According to PET-OMAD, quasi-harmonic to first order (on a structure that the potential relaxed and DFT didn't), ZrAgAl (space group F-43m) has an average linear thermal expansion coefficient at room temperature (machine-learning potential) of 9.0 ppm/°C, an average linear CTE (300–1000 K, MLIP) of 9.5 ppm/°C, a Grüneisen γ (300 K, ML potential) of 1.51, a MLIP-predicted coefficient of thermal expansion αa at room temperature of 9.0 ppm/°C, a coefficient of thermal expansion in the b direction at room temperature calculated with a machine learning interatomic potential of 9.0 ppm/°C and a thermal expansion coefficient along the c axis at room temperature from a machine-learned potential of 9.0 ppm/°C.

At the PET-OMAD, quasi-harmonic to first order (on a structure that the potential relaxed and DFT didn't) level, Hf6N (space group R-3) shows an average linear thermal expansion coefficient at room temperature (machine-learning potential) of 6.8 ppm/°C, an average linear CTE (300–1000 K, MLIP) of 7.2 ppm/°C, a Grüneisen γ (300 K, ML potential) of 1.19, a MLIP-predicted coefficient of thermal expansion αa at room temperature of 5.6 ppm/°C, a coefficient of thermal expansion in the b direction at room temperature calculated with a machine learning interatomic potential of 5.6 ppm/°C and a thermal expansion coefficient along the c axis at room temperature from a machine-learned potential of 9.2 ppm/°C.

At the a learned potential, quasi-harmonic to first order, on a structure that the potential relaxed and DFT didn't level, Zr5Hg3N (space group P63/mcm) shows an average linear thermal expansion coefficient at room temperature (machine-learning potential) of 9.8 ppm/°C, a Grüneisen γ (300 K, ML potential) of 1.87, an αV KT (300 K, ML potential) of 3.79 MPa/K, a MLIP-predicted coefficient of thermal expansion αa at room temperature of 5.7 ppm/°C, a coefficient of thermal expansion in the b direction at room temperature calculated with a machine learning interatomic potential of 5.7 ppm/°C and a thermal expansion coefficient along the c axis at room temperature from a machine-learned potential of 18.0 ppm/°C.

According to PET-MAD, quasi-harmonic to first order (on a structure that the potential relaxed and DFT didn't), Zr5Ga2Si (space group Cmcm) has an average linear thermal expansion coefficient at room temperature (machine-learning potential) of 5.9 ppm/°C, an average linear CTE (300–1000 K, MLIP) of 6.2 ppm/°C, a MLIP-predicted coefficient of thermal expansion αa at room temperature of 4.7 ppm/°C, a coefficient of thermal expansion in the b direction at room temperature calculated with a machine learning interatomic potential of 6.5 ppm/°C and a thermal expansion coefficient along the c axis at room temperature from a machine-learned potential of 6.5 ppm/°C.

According to a learned potential, quasi-harmonic to first order, on a structure that the potential relaxed and DFT didn't, LiNi2MnO4 (space group Cmmm) has an average linear thermal expansion coefficient at room temperature (machine-learning potential) of 11.2 ppm/°C, an average linear CTE (300–1000 K, MLIP) of 13.1 ppm/°C, a Grüneisen γ (300 K, ML potential) of 1.52, an αV KT (300 K, ML potential) of 5.48 MPa/K, a MLIP-predicted coefficient of thermal expansion αa at room temperature of 10.3 ppm/°C and a coefficient of thermal expansion in the b direction at room temperature calculated with a machine learning interatomic potential of 13.6 ppm/°C.

According to PET-OMAD, quasi-harmonic to first order (on a structure that the potential relaxed and DFT didn't), MnP-type WP (space group Pnma) has an average linear thermal expansion coefficient at room temperature (machine-learning potential) of 4.6 ppm/°C, an average linear CTE (300–1000 K, MLIP) of 5.1 ppm/°C, a Grüneisen γ (300 K, ML potential) of 1.16, a MLIP-predicted coefficient of thermal expansion αa at room temperature of 7.0 ppm/°C, a coefficient of thermal expansion in the b direction at room temperature calculated with a machine learning interatomic potential of -9.5 ppm/°C and a thermal expansion coefficient along the c axis at room temperature from a machine-learned potential of 16.4 ppm/°C.

According to PET-OMat, quasi-harmonic to first order (on a structure that the potential relaxed and DFT didn't), NdRe2B2 (space group Fddd) has an average linear thermal expansion coefficient at room temperature (machine-learning potential) of 5.4 ppm/°C, a MLIP-predicted coefficient of thermal expansion αa at room temperature of -30.7 ppm/°C, a coefficient of thermal expansion in the b direction at room temperature calculated with a machine learning interatomic potential of 0.0 ppm/°C and a thermal expansion coefficient along the c axis at room temperature from a machine-learned potential of 47.0 ppm/°C.

According to a learned potential, quasi-harmonic to first order, on a structure that the potential relaxed and DFT didn't, Yb2Bi (space group I4/mmm) has an average linear thermal expansion coefficient at room temperature (machine-learning potential) of 16.8 ppm/°C, a Grüneisen γ (300 K, ML potential) of 1.35, an αV KT (300 K, ML potential) of 1.75 MPa/K, a MLIP-predicted coefficient of thermal expansion αa at room temperature of 18.5 ppm/°C, a coefficient of thermal expansion in the b direction at room temperature calculated with a machine learning interatomic potential of 18.5 ppm/°C and a thermal expansion coefficient along the c axis at room temperature from a machine-learned potential of 13.3 ppm/°C.